{"compound": "Hf2Cu2SnSiAs2", "space_group": "No. 115", "method": "r2SCAN+SOC", "unit cell volume [Å³]": 135.6, "number of formula units Z": 1}
{"compound": "Li3EuBi2S6", "space_group": "C2/m", "method": "HSE06", "unit cell volume [Å³]": 511.0, "number of formula units Z": 2, "volume per atom [Å³]": 21.29}
{"compound": "ZnPd2In", "space_group": "Fm-3m", "method": "LAK", "unit cell volume (Z = 4) [Å³]": 271.1}
{"compound": "ordered Cd0.125Hg0.375Zn0.5Se", "space_group": "No. 156", "method": "PET-OMAD-S (machine-learned potential)", "unit cell volume (16 atoms) [Å³]": 406.5}
{"compound": "Ga2Sc4N3P3", "space_group": "No. 156", "method": "HSE06", "unit cell volume [Å³]": 215.4, "number of atoms in the cell": 12}
{"compound": "cesium rubidium potassium iodide (CsRbK2I4)", "space_group": "No. 10", "method": "PET-OMat-S+D3(BJ) (machine-learned potential)", "unit cell volume [Å³]": 383.0, "number of formula units Z": 1, "volume per atom [Å³]": 47.87}
{"compound": "Cd2MgZn3S6", "space_group": "P1", "method": "MACE-MPA-0 (machine-learned potential)", "unit cell volume [Å³]": 270.2, "number of atoms in the cell": 12}
{"compound": "MgSbSeSI", "space_group": "C2/m", "method": "LDA", "unit cell volume [Å³]": 493.3, "number of atoms in the cell": 20}
{"compound": "copper manganese antimonide (CuMnSb)", "space_group": "No. 119", "method": "PBEsol", "unit cell volume [Å³]": 106.9, "number of atoms in the cell": 6, "volume per atom [Å³]": 17.82}
{"compound": "VTaO2Se2", "space_group": "No. 65", "method": "PBEsol", "unit cell volume [Å³]": 184.3, "number of formula units Z": 2}
{"compound": "NaIF6", "space_group": "No. 148", "method": "PET-MAD-S 1.6+D3(BJ) (machine-learned potential)", "unit cell volume (hexagonal axes) [Å³]": 357.1, "number of atoms in the cell": 24}
{"compound": "lithium gallium oxide (LiGaO2)", "space_group": "No. 164", "method": "r2SCAN+rVV10", "unit cell volume (8 atoms) [Å³]": 80.08, "volume per atom [Å³]": 10.01}
{"compound": "Cs2SiO2(OH)2", "space_group": "P-1", "method": "r²SCAN", "unit cell volume [Å³]": 305.3, "number of atoms in the cell": 18}
{"compound": "bismuth telluride (Bi8Te3)", "space_group": "No. 166", "method": "GFN1-xTB (tight binding)", "unit cell volume (hexagonal axes) [Å³]": 1068, "number of atoms in the cell": 33}
{"compound": "praseodymium manganese germanide (PrMnGe)", "space_group": "No. 129", "method": "r²SCAN", "unit cell volume (Z = 2) [Å³]": 132.7}
{"compound": "Zr3Cu intermetallic", "space_group": "No. 44", "method": "r²SCAN", "unit cell volume [Å³]": 162.6, "number of atoms in the cell": 8, "volume per atom [Å³]": 20.32}
{"compound": "Ag3AuO2", "space_group": "R-3m", "method": "r²SCAN", "unit cell volume (hexagonal axes, 18 atoms) [Å³]": 320.6}
{"compound": "ordered Si0.25Ge0.75O2", "space_group": "No. 18", "method": "r²SCAN", "unit cell volume [Å³]": 348.2, "number of atoms in the cell": 24, "volume per atom [Å³]": 14.51}
{"compound": "Ta2CuN", "space_group": "P63/mmc", "method": "r²SCAN", "unit cell volume (Z = 2) [Å³]": 107.4}
{"compound": "rhodium copper hydride (RhCu3H)", "space_group": "No. 156", "method": "LDA", "unit cell volume [Å³]": 246.2, "number of formula units Z": 5}
{"compound": "Ti4Ni4GeSi3", "space_group": "No. 6", "method": "MACE-MPA-0 (machine-learned potential)", "unit cell volume [Å³]": 161.7, "number of formula units Z": 1}
{"compound": "cadmium antimonide (CdSb2)", "space_group": "No. 33", "method": "PBEsol", "unit cell volume (12 atoms) [Å³]": 419.7}
{"compound": "hafnium titanium molybdenum oxide (HfTi2MoO8)", "space_group": "No. 44", "method": "r²SCAN", "unit cell volume (24 atoms) [Å³]": 268.6, "volume per atom [Å³]": 11.19}
{"compound": "T′-La2CuO4", "space_group": "I4/mmm", "method": "PBEsol", "unit cell volume (Z = 2) [Å³]": 196.0, "volume per atom [Å³]": 14.00}
{"compound": "vanadium hafnium niobium carbide (VHf2NbC4)", "space_group": "No. 12", "method": "MACE-MPA-0 (machine-learned potential)", "unit cell volume (16 atoms) [Å³]": 181.3, "volume per atom [Å³]": 11.33}
{"compound": "indium gallium phosphide (InGaP2)", "space_group": "No. 156", "method": "GFN1-xTB (tight binding)", "unit cell volume [Å³]": 96.47, "number of formula units Z": 1}
{"compound": "KAlBr4", "space_group": "Pnna", "method": "r2SCAN+rVV10", "unit cell volume (Z = 4) [Å³]": 779.3}
{"compound": "D019 Ni3Sn", "method": "r²SCAN", "unit cell volume (8 atoms) [Å³]": 100.5}
{"compound": "InN", "space_group": "F-43m", "method": "LDA", "unit cell volume (8 atoms) [Å³]": 119.8, "volume per atom [Å³]": 14.97}
{"compound": "NaPtTaTe3", "space_group": "P21/m", "method": "r²SCAN", "unit cell volume [Å³]": 313.6, "number of atoms in the cell": 12}
{"compound": "GaB5N4P2", "space_group": "No. 38", "method": "MACE-MPA-0+D3(BJ) (machine-learned potential)", "remark": "doubtful: it relaxed to a cell whose proportions differ from the given one's by over 8%", "unit cell volume (24 atoms) [Å³]": 288.6, "volume per atom [Å³]": 12.02}
{"compound": "Rb3KN4F2", "space_group": "No. 8", "method": "HSE06", "unit cell volume [Å³]": 427.2, "number of formula units Z": 2, "volume per atom [Å³]": 21.36}